According to MS-B86bl, intermetallic Co4PdNi (P-6m2, hexagonal) has an atomic volume of 11.5 Å³ per atom.